Computed values

* tetragonal Mn2Co3NiGe2 in I-42d, transition: Curie: PBE linear response, mean field linear-response mean-field estimate of the Curie point 1188 K